Simulation summary

## Hf2Ni12P7 (P-6)
r2SCAN meta-GGA results
energy above hull: 0.0 meV/atom
cohesive energy: 5.13 eV/atom
states at Fermi level: 0.33 per eV per atom
unenhanced Sommerfeld coefficient: 16.4 mJ/(mol K²)
density: 8.66 g/cm³
formation energy with spin-orbit coupling: -0.739 eV/atom

## orthorhombic Mg2RhZn (No. 63)
r2SCAN meta-GGA results
energy above hull: 0.0 meV/atom
cohesive energy: 3.01 eV/atom
states at Fermi level: 0.33 per eV per atom
unenhanced Sommerfeld coefficient: 3.16 mJ/(mol K²)
density: 5.44 g/cm³